## Hf2Zr3NbN6 (C2/m)
r²SCAN results
daylight transmission at 10 nm thickness: 44 %
energy width ΔE of the hyperbolic window: 0.00 eV
mean interband ε″ (800–2500 nm): 56

## hR6-CaSi2
r²SCAN results
daylight transmission at 10 nm thickness: 30 %
energy width ΔE of the hyperbolic window: 0.00 eV
mean interband ε″ (800–2500 nm): 2.6

## SrLaY2S4 (P2/m)
r²SCAN results
daylight transmission at 10 nm thickness: 80 %
energy width ΔE of the hyperbolic window: 0.00 eV
mean interband ε″ (800–2500 nm): 7.8

## PdF4 (Cmce)
r2SCAN+rVV10 results
daylight transmission at 10 nm thickness: 75 %
energy width ΔE of the hyperbolic window: 0.00 eV
mean interband ε″ (800–2500 nm): 5.3